MnRhTeO6 (P-31c)
functional: r²SCAN+U
magnitude of the Mn spin magnetic moment with spin-orbit coupling: 4.11 μ_B
magnitude of the Rh spin magnetic moment with spin-orbit coupling: 0.30 μ_B
total spin mag. moment incl. SO coupling: 4.01 μB per formula unit

sodium lithium neptunium oxide Na₃LiNp₂O₆ (C2/m)
functional: r²SCAN+U
magnitude of the Np spin magnetic moment with spin-orbit coupling: 2.48 μ_B
total spin mag. moment incl. SO coupling: 5.73 μB per formula unit

U₂PtAl₃ intermetallic (P6₃/mmc)
functional: r2SCAN
magnitude of the U spin magnetic moment with spin-orbit coupling: 1.37 μ_B
total spin mag. moment incl. SO coupling: 3.52 μB per formula unit

AgMn3Sn2S8 (R3m)
functional: r2SCAN
magnitude of the Mn spin magnetic moment with spin-orbit coupling: 4.03 μ_B

francium neptunium fluoride Fr₄NpF₁₀ (I4/m)
functional: r²SCAN+U
magnitude of the Np spin magnetic moment with spin-orbit coupling: 0.91 μ_B
total spin mag. moment incl. SO coupling: 0.91 μB per formula unit

ZrMnSb2 (P-3m1)
functional: r2SCAN
magnitude of the Zr spin magnetic moment with spin-orbit coupling: 0.16 μ_B
magnitude of the Mn spin magnetic moment with spin-orbit coupling: 4.02 μ_B
total spin mag. moment incl. SO coupling: 4.22 μB per formula unit

manganese protactinium oxide MnPa₄O₁₀ (I4/m)
functional: r2SCAN
magnitude of the Mn spin magnetic moment with spin-orbit coupling: 4.40 μ_B
magnitude of the Pa spin magnetic moment with spin-orbit coupling: 0.26 μ_B
total spin mag. moment incl. SO coupling: 3.55 μB per formula unit

Cu₂NiSbS₄ (I4̄2m)
functional: r2SCAN
magnitude of the Ni spin magnetic moment with spin-orbit coupling: 0.86 μ_B

ScMn6Sn2Ge4 (P6/mmm)
functional: r2SCAN
magnitude of the Mn spin magnetic moment with spin-orbit coupling: 2.59 μ_B

lithium rhodium neptunium oxide Li₂RhNpO₆ (P2₁/c)
functional: r2SCAN
magnitude of the Rh spin magnetic moment with spin-orbit coupling: 0.49 μ_B
magnitude of the Np spin magnetic moment with spin-orbit coupling: 0.96 μ_B

thallium silver plutonium chloride TlAgPuCl₅ (C2/c)
functional: r²SCAN+U
magnitude of the Pu spin magnetic moment with spin-orbit coupling: 4.56 μ_B
total spin mag. moment incl. SO coupling: 4.86 μB per formula unit

K2BaIrO5 (Immm)
functional: r2SCAN
magnitude of the Ir spin magnetic moment with spin-orbit coupling: 0.97 μ_B

cesium lead copper fluoride Cs₂PbCuF₆ (Fm3̄m)
functional: r2SCAN
magnitude of the Cu spin magnetic moment with spin-orbit coupling: 0.76 μ_B

CoPtGeAs (P3m1)
functional: r2SCAN
magnitude of the Co spin magnetic moment with spin-orbit coupling: 0.12 μ_B

CaTiW(PO₄)₃ (Cc)
functional: r²SCAN+U
magnitude of the Ti spin magnetic moment with spin-orbit coupling: 0.70 μ_B
magnitude of the W spin magnetic moment with spin-orbit coupling: 0.91 μ_B
total spin mag. moment incl. SO coupling: 0.96 μB per formula unit

cerium uranium sulfide Ce₂US₆ (Immm)
functional: r2SCAN
magnitude of the U spin magnetic moment with spin-orbit coupling: 1.60 μ_B

silver chromium plutonium oxide AgCrPuO₆ (P3̄1c)
functional: r2SCAN
magnitude of the Ag spin magnetic moment with spin-orbit coupling: 0.24 μ_B
magnitude of the Cr spin magnetic moment with spin-orbit coupling: 1.82 μ_B
magnitude of the Pu spin magnetic moment with spin-orbit coupling: 1.48 μ_B
magnitude of the O spin magnetic moment with spin-orbit coupling: 0.13 μ_B
total spin mag. moment incl. SO coupling: 2.93 μB per formula unit

potassium cerium protactinium selenide K₃CePa₃Se₈ (R3̄m)
functional: r²SCAN+rVV10
magnitude of the Ce spin magnetic moment with spin-orbit coupling: 1.05 μ_B
magnitude of the Pa spin magnetic moment with spin-orbit coupling: 1.15 μ_B
total spin mag. moment incl. SO coupling: 5.76 μB per formula unit

GaV4Te8 (F-43m)
functional: r²SCAN+rVV10
magnitude of the Te spin magnetic moment with spin-orbit coupling: 0.13 μ_B
total spin mag. moment incl. SO coupling: 7.08 μB per formula unit

rubidium actinium plutonium oxide Rb₃Ac₂PuO₆ (C2/m)
functional: r2SCAN
magnitude of the Pu spin magnetic moment with spin-orbit coupling: 4.25 μ_B

PbVTeO₆ (P3̄1c)
functional: r2SCAN
magnitude of the V spin magnetic moment with spin-orbit coupling: 0.78 μ_B

SrCoCmSbO₆ (Cm)
functional: r²SCAN+U
magnitude of the Co spin magnetic moment with spin-orbit coupling: 2.61 μ_B
magnitude of the Cm spin magnetic moment with spin-orbit coupling: 6.25 μ_B

cesium potassium plutonium bromide Cs₂KPuBr₆ (Fm3̄m)
functional: r²SCAN+U
magnitude of the Pu spin magnetic moment with spin-orbit coupling: 4.62 μ_B
total spin mag. moment incl. SO coupling: 4.85 μB per formula unit

VW₂Ir₉ intermetallic (P4/mmm)
functional: r2SCAN
magnitude of the V spin magnetic moment with spin-orbit coupling: 1.07 μ_B
total spin mag. moment incl. SO coupling: 0.88 μB per formula unit

cesium lead neptunium chloride CsPb₂NpCl₈ (P1̄)
functional: r²SCAN+U
magnitude of the Np spin magnetic moment with spin-orbit coupling: 3.57 μ_B
total spin mag. moment incl. SO coupling: 3.88 μB per formula unit

TiV₅W₄ intermetallic (P4/mmm)
functional: r2SCAN
magnitude of the Ti spin magnetic moment with spin-orbit coupling: 0.20 μ_B
total spin mag. moment incl. SO coupling: 2.06 μB per formula unit

lanthanum iron platinum silicide La₂FePt₃Si₄ (P4̄m2)
functional: r2SCAN
magnitude of the Fe spin magnetic moment with spin-orbit coupling: 2.67 μ_B

HfVMn₄ intermetallic (R3m)
functional: r2SCAN
magnitude of the Hf spin magnetic moment with spin-orbit coupling: 0.23 μ_B
magnitude of the V spin magnetic moment with spin-orbit coupling: 2.14 μ_B
total spin mag. moment incl. SO coupling: 3.84 μB per formula unit

La₂TiAu₃Al₄ intermetallic (P4̄m2)
functional: r2SCAN
magnitude of the Ti spin magnetic moment with spin-orbit coupling: 0.85 μ_B

cesium uranium neptunium sulfide Cs₂UNpS₄ (P2/m)
functional: r²SCAN+rVV10
magnitude of the U spin magnetic moment with spin-orbit coupling: 2.36 μ_B
magnitude of the Np spin magnetic moment with spin-orbit coupling: 3.51 μ_B

manganese indium hafnium oxide MnIn₂HfO₆ (R3)
functional: r²SCAN+U
magnitude of the Mn spin magnetic moment with spin-orbit coupling: 4.21 μ_B

lithium nickel iridium fluoride LiNiIrF₆ (P4₂nm)
functional: r²SCAN+U
magnitude of the Ni spin magnetic moment with spin-orbit coupling: 1.74 μ_B